Calculated properties

Crystal  Space group  Method  Result
TiNb₃Te₆  #182  r2SCAN+rVV10  nearest neighbours (Ti–Te) 2.77 Å; nearest neighbours (Nb–Te) 2.79 Å
La₂PtAuZn₄  #38  r²SCAN  width of hyperbolic range 0.00 eV; mean interband ε2 from 800 to 2500 nm 36
Ir3InGa2  P-3m1  r²SCAN  shear modulus 42 GPa; Young's modulus 117 GPa
Ba₂Zn₃Al  #8  r²SCAN  elastic constant (C11) 46.4 GPa; elastic constant (C12) 24.1 GPa; elastic constant (C13) 28.1 GPa; elastic constant (C22) 67.0 GPa; elastic constant (C23) 14.5 GPa; elastic constant (C33) 36.3 GPa
β-InSe  -  r2SCAN+D4  volume 30.0 Å³ per atom
Y₂Ni₂Te  #187  r²SCAN  lowest optical phonon at the zone centre (negative if imaginary) 82.92 cm⁻¹
BiAl2Se5  R-3m  r2SCAN+rVV10  magnetic moment 0.00 μB per atom
Ni₁₃In₉  #12  r²SCAN  bulk modulus 141 GPa
W₃ZrS₆Te₂  #44  r2SCAN+D3(BJ)  density of states within about 0.4 eV of the Fermi level 0.372 states/eV per atom
Sc₂RhPtIn₄  #38  r²SCAN  electrons per atom (filled shells, Sc 3d) 1.7; band centre from the Fermi level (filled shells, Sc 3d) -1.92 eV; electrons per atom (filled shells, Rh 4d) 8.5; band centre from the Fermi level (filled shells, Rh 4d) -2.39 eV; electrons per atom (filled shells, Pt 5d) 9.0; band centre from the Fermi level (filled shells, Pt 5d) -3.66 eV
BaRhO₂  #63  r²SCAN  field gradient Vzz (Ba) -13.6 ×10²¹ V/m²; field gradient's asymmetry (Ba) 0.73; quadrupole coupling size (Ba) 77.6 MHz; highest NQR line (Ba) 42.1 MHz; field gradient Vzz (O) -8.07 ×10²¹ V/m²; field gradient's asymmetry (O) 0.21
Sr3AlSi3  C2/m  r²SCAN  states at the Fermi level 0.24 per eV per atom